According to r2SCAN meta-GGA, InGaO [P21/c] has a volume of 19 Å³/atom.

According to r2SCAN meta-GGA, W3Al2GeSi3 [C2] has a N_5d(E_F) of W in states/(eV·W atom) of 0.93, a N_3p(E_F) of Al in states/(eV·Al atom) of 0.10, a N_4s(E_F) of Ge in states/(eV·Ge atom) of 0.015, a N_4p(E_F) of Ge in states/(eV·Ge atom) of 0.11 and a N_3p(E_F) of Si in states/(eV·Si atom) of 0.081.

According to r2SCAN meta-GGA, Y2CuSn [Amm2] has a L* (CIELAB colour) of 75, an a* of -1, a CIELAB yellow-blue coordinate b* of 15 and a chroma C* of 15.

At the r2SCAN + SOC level, hole carriers in PrBi2O4I [P4/mmm] shows a S (300 K, doping 1e+18 cm⁻³) of 621 μV/K, a S (300 K, doping 1e+19 cm⁻³) of 423 μV/K, a S (300 K, doping 1e+20 cm⁻³) of 226 μV/K and a S (300 K, doping 1e+21 cm⁻³) of 60 μV/K.

According to r2SCAN meta-GGA, Ba6Au5 [Immm] has a bulk modulus of 30 GPa.

At the r2SCAN+U level, Bi3CoO6 [Cmc21] shows a calculated smallest direct band-gap energy E_g,dir of 1.60 eV and a calculated band gap in the presence of spin-orbit coupling of 1.36 eV.

At the r2SCAN meta-GGA level, SrRhCd [Pnma] shows a net magnetization of 0.0 μB/atom.

At the r2SCAN meta-GGA level, Ca2Pd4ZnSi3 [P-4m2] (remark: metallic, and in good metals electrons carry most of the heat) shows a ratio of bulk modulus to shear modulus of 3.91, a longitudinal sound velocity v_L of 4.93 km s⁻¹, a sound velocity v_T (shear mode) of 2.15 km s⁻¹, an average sound velocity of 2.43 km s⁻¹, a Debye temperature of 278 K and a minimum lattice thermal conductivity of 0.76 W m-1 K-1.